Q: What does r²SCAN + spin-orbit coupling give for orthorhombic BiIn2S4 in Imma (remark: The undoped crystal's own electrons and holes change the coefficient by 10 μV/K or more up to 10²¹ per cm³ at 300 K, up to 10²¹ at 600 K and up to 10²¹ at 900 K, and the second set's often at heavier doping and lower temperature too. Those values, of which some even have their sign reversed, hang on the overlap, and on giving electrons and holes the same relaxation time. r2SCAN can close a real gap. HSE06 gives these bands no gap)?
A: The intrinsic S_cc(300 K) is 0 uV/K, the intrinsic S_cc(600 K) is -1 uV/K and the intrinsic S_cc(900 K) is -2 uV/K.

Task: estimate the HSE06 + spin-orbit coupling result for CuGaTeS in Cc.
Answer: Seebeck coefficient α at 900 K without doping -548 uV/K

Q: What does HSE06 + spin-orbit coupling give for BaMgBiF in P4/nmm?
A: The intrinsic Seebeck coefficient along the a axis at 600 K is 9 uV/K, the intrinsic Seebeck coefficient along the a axis at 900 K is -11 uV/K, the intrinsic S_cc(600 K) is -906 uV/K and the intrinsic S_cc(900 K) is -688 uV/K.

Q: What does HSE06 + spin-orbit coupling give for LiP in P21/c?
A: The thermoelectric power of the undoped crystal along its second-best conducting axis at 900 K is 600 uV/K and the undoped Seebeck coefficient along the third-best conducting direction at 900 K is -482 uV/K.

Task: estimate the r²SCAN + spin-orbit coupling result for monoclinic Hg2As3Br in C2/c (remark: The undoped crystal's own electrons and holes change the coefficient by 10 μV/K or more up to 10¹⁸ per cm³ at 900 K, and the second set's often at heavier doping and lower temperature too. Those values hang on the gap, and on giving electrons and holes the same relaxation time. r2SCAN usually makes a gap too narrow. HSE06 gives these bands a gap of 1.45 eV).
Answer: Seebeck coefficient α at 600 K without doping -388 uV/K and Seebeck coefficient α at 900 K without doping -280 uV/K

Q: What does HSE06 + spin-orbit coupling give for monoclinic La2BiO5 in P2_1/c?
A: The undoped Seebeck coefficient along the third-best conducting direction at 300 K is 72 uV/K, the undoped Seebeck coefficient along the third-best conducting direction at 600 K is 94 uV/K and the undoped Seebeck coefficient along the third-best conducting direction at 900 K is 100 uV/K.

Task: estimate the r²SCAN + spin-orbit coupling result for NaSrAs in P-62m.
Answer: Seebeck coefficient α at 900 K without doping -605 uV/K

Q: What does r²SCAN + spin-orbit coupling give for ZnTa2N4 in Fd-3m (remark: The undoped crystal's own electrons and holes change the coefficient by 10 μV/K or more up to 10¹⁸ per cm³ at 600 K and up to 10¹⁹ at 900 K, and the second set's often at heavier doping and lower temperature too. Those values, of which some even have their sign reversed, hang on the gap, and on giving electrons and holes the same relaxation time. r2SCAN usually makes a gap too narrow. HSE06 gives these bands a gap of 1.10 eV)?
A: The Seebeck coefficient α at 300 K without doping is -397 uV/K, the Seebeck coefficient α at 600 K without doping is -241 uV/K and the Seebeck coefficient α at 900 K without doping is -170 uV/K.

Task: estimate the HSE06 + spin-orbit coupling result for monoclinic As2Se2S in C2/m.
Answer: intrinsic Seebeck coefficient along the direction of highest electrical conductivity at 600 K -786 uV/K, intrinsic Seebeck coefficient along the direction of highest electrical conductivity at 900 K -533 uV/K, thermoelectric power of the undoped crystal along its second-best conducting axis at 600 K -299 uV/K and thermoelectric power of the undoped crystal along its second-best conducting axis at 900 K -213 uV/K

Task: estimate the r²SCAN + spin-orbit coupling result for monoclinic CdZn2O3 in Cc (remark: The undoped crystal's own electrons and holes change the coefficient by 10 μV/K or more up to 10¹⁸ per cm³ at 600 K and up to 10¹⁹ at 900 K, and the second set's often at heavier doping and lower temperature too. Those values, of which some even have their sign reversed, hang on the gap, and on giving electrons and holes the same relaxation time. r2SCAN usually makes a gap too narrow. HSE06 gives these bands a gap of 1.72 eV).
Answer: undoped Seebeck coefficient along the third-best conducting direction at 300 K -826 uV/K, undoped Seebeck coefficient along the third-best conducting direction at 600 K -373 uV/K and undoped Seebeck coefficient along the third-best conducting direction at 900 K -238 uV/K

Q: What does r²SCAN + spin-orbit coupling give for monoclinic Cd3O2S in Cc (remark: The undoped crystal's own electrons and holes change the coefficient by 10 μV/K or more up to 10¹⁹ per cm³ at 600 K and up to 10²⁰ at 900 K, and the second set's often at heavier doping and lower temperature too. Those values, of which some even have their sign reversed, hang on the gap, and on giving electrons and holes the same relaxation time. r2SCAN usually makes a gap too narrow. HSE06 gives these bands a gap of 1.14 eV)?
A: The Seebeck coefficient α at 300 K without doping is -565 uV/K, the Seebeck coefficient α at 600 K without doping is -291 uV/K and the Seebeck coefficient α at 900 K without doping is -200 uV/K.

Task: estimate the r²SCAN + spin-orbit coupling result for orthorhombic SrMgGe in Pnma (remark: The undoped crystal's own electrons and holes change the coefficient by 10 μV/K or more up to 10¹⁹ per cm³ at 600 K and up to 10²⁰ at 900 K, and the second set's often at heavier doping and lower temperature too. Those values, of which some even have their sign reversed, hang on the gap, and on giving electrons and holes the same relaxation time. r2SCAN usually makes a gap too narrow. HSE06 gives these bands a gap of 0.35 eV).
Answer: intrinsic S_cc(300 K) 102 uV/K